Computed values

Within DFT-PBEsol, SrHfC4 [C2/m] is found to have a cell volume V of 160.9 Å³ and a number of atoms in the cell of 12.

Within rigid-ion Morse (force field), stannic oxide [C2/m] is found to have a cell volume V (Z = 6) of 247.3 Å³.

FePd2Au [R-3m] was studied in DFT (r2SCAN), where its cell volume V (hexagonal axes) equals 181.3 Å³, its number of atoms in the cell equals 12 and its volume per atom equals 15.11 Å³.

Within DFT (r2SCAN), SrZrO3 [Pnma] is found to have a cell volume V (20 atoms) of 277.8 Å³.

Within DFT (LDA), ZrY₄N₅ [I4/m] is found to have a cell volume V (20 atoms) of 267.6 Å³.

Within B3LYP, lithium hydroxide [P4/nmm] is found to have a cell volume V of 59.58 Å³ and a number of atoms in the cell of 6.

Within r2SCAN+rVV10, Mo3Se4Cl4 [P3m1] is found to have a cell volume V (Z = 1) of 239.2 Å³ and a volume per atom of 21.75 Å³.

Within r2SCAN+U, Rb₃CeAs₂O₈ [P3̄m1] is found to have a cell volume V (14 atoms) of 253.5 Å³ and a volume per atom of 18.11 Å³.